According to PBEsol, hexagonal Al1 Dy1 Zn1 (P-62m) (remark: another spin order may be lower) has a net magnetic moment of 4.84 μB/formula unit.